Calculated properties

hybrid DFT (HSE06) run on Ba3MgNb2O9 (barium magnesium niobate) in #164, cobalt replacing magnesium finished: (+2/+3) defect level above the top of the valence band = 0.42 eV, (+2/+3) defect level below the bottom of the conduction band = 3.85 eV, (+1/+2) defect level above the top of the valence band = 0.58 eV, (+1/+2) defect level below the bottom of the conduction band = 3.70 eV, (0/+1) defect level above the top of the valence band = 1.48 eV, (0/+1) defect level below the bottom of the conduction band = 2.80 eV
hybrid DFT (HSE06) run on amorphous Al2SiO5, interstitial N, mean over sites (remark: this method failed its lab check; a learned potential made the glass; HSE06 spreads holes too much in silica) finished: (0/+1) defect level above the top of the valence band = 1.83 eV, (0/+1) defect level below the bottom of the conduction band = 3.90 eV, (-1/0) defect level above the top of the valence band = 2.97 eV, (-1/0) defect level below the bottom of the conduction band = 2.76 eV, (-2/-1) defect level above the top of the valence band = 3.37 eV, (-2/-1) defect level below the bottom of the conduction band = 2.36 eV
r2SCAN with HSE06 band edges run on ferroelectric orthorhombic zirconia, iron interstitial defect (remark: further charges may be stable) finished: (0/+1) defect level above the top of the valence band = 4.05 eV, (0/+1) defect level below the bottom of the conduction band = 1.44 eV, (-1/0) defect level above the top of the valence band = 4.19 eV, (-1/0) defect level below the bottom of the conduction band = 1.31 eV
hybrid DFT (HSE06) run on BaMg2P2 in #164, chromium replacing magnesium finished: (+1/+2) defect level above the top of the valence band = 0.21 eV, (+1/+2) defect level below the bottom of the conduction band = 1.58 eV, (0/+1) defect level above the top of the valence band = 0.54 eV, (0/+1) defect level below the bottom of the conduction band = 1.24 eV, (-1/0) defect level above the top of the valence band = 1.30 eV, (-1/0) defect level below the bottom of the conduction band = 0.48 eV